DFT (r2SCAN) gives the Fe-Co compound FeCo₅ (C2/m, monoclinic) an elastic stiffness C46 of -51.8 GPa.

DFT (r2SCAN) gives Li2Sr6Cr2ON8 (P-1) a Li a-axis RMS displacement at 298 K of 0.105 Å, a √⟨u_b²⟩ of Li at 298 K of 0.100 Å, a root-mean-square displacement of lithium along the c axis at 298 K of 0.100 Å, a Sr a-axis RMS displacement at 298 K of 0.089 Å, a √⟨u_b²⟩ of Sr at 298 K of 0.086 Å and a root-mean-square displacement of strontium along the c axis at 298 K of 0.096 Å.

r²SCAN+U predicts that MgInCrO4 (P4122) (at 600 K) has a phonon thermal conductivity along the a axis of 11 W m⁻¹ K⁻¹, a b-direction phonon thermal conductivity k_ph of 11 W m⁻¹ K⁻¹ and a lattice thermal conductivity along [001] of 12 W m⁻¹ K⁻¹.

vdW-DF-C09 predicts that Na₂SiMoN₄ (I4̄, tetragonal) (biaxially strained by +4.5% in the (001) plane, cell otherwise fixed) has a calculated minimum direct band gap of 2.337 eV.